First-principles data

| Crystal | Space group | Case | Theory | Remark | Result |
|---|---|---|---|---|---|
| ZrNi3 contact to 4H-SiC(0001) | - | - | r²SCAN with HSE06 band edges | this method failed its lab check | Schottky barrier to the conduction band 1.31 eV; Schottky barrier to the valence band 1.83 eV |
| Tl3TbAc2Te6 | C2/m | - | r²SCAN+rVV10 | - | electron effective mass m* 0.65 m_e |
| LaPdSi | P-6m2 | under uniaxial strain of +2.4% in the [1-100] direction | hybrid DFT (HSE06) | - | density of states within about 0.2 eV of the Fermi energy 0.583 states/eV per atom; Fermi-surface average of vF 4.895 10⁵ m/s; strain-induced change in total energy 3.581 meV per atom; uniaxial tensile stress (negative in compression) 1.817 GPa |
| CaIrZn | C2/m | - | DFT (r2SCAN) | - | Ca 3d projected DOS at the Fermi level (states/eV per Ca atom) 0.089; Ir 5d projected DOS at the Fermi level (states/eV per Ir atom) 0.28; Zn 3d projected DOS at the Fermi level (states/eV per Zn atom) 0.005 |